DFT results

Formula, Symmetry, Functional, Remark, Formation energy from the elements [eV/atom]
rhombohedral InBiF6, "R-3, rhombohedral", r2SCAN, doubtful: it includes the strain energy of another functional's geometry, -2.66
rhombohedral YInTe2, "R3m, rhombohedral", HSE06, -, -1.15
tetragonal InNi5Se, "P4/mmm, tetragonal", r2SCAN, -, -0.08
monoclinic TeSeO4, "Cc, monoclinic", r2SCAN+rVV10, -, -0.95
tetragonal CrFeMnCoN4, "P4/nmm, tetragonal", r2SCAN, -, -0.27
monoclinic NpCsGeI6, "C2, monoclinic", r2SCAN+rVV10, -, -1.09
monoclinic CoSrSbO5, "C2/c, monoclinic", r2SCAN+U, -, -2.00
hexagonal PdNiSi, "P-62m, hexagonal", PBEsol, -, -0.70
rhombohedral SrFe2O7B2, "R32, rhombohedral", r2SCAN+U, -, -2.40
VPd5Au2, I4/mmm, r2SCAN, -, -0.20
monoclinic ThIn3I7, "Cm, monoclinic", r2SCAN+rVV10, -, -0.86
orthorhombic LiBC7, "Pmmm, orthorhombic", r2SCAN, -, -0.10